Q: What does DFT (LDA) give for ZrZnSi in P-6m2?
A: The unit cell volume is 47.75 Å³ and the number of formula units Z is 1.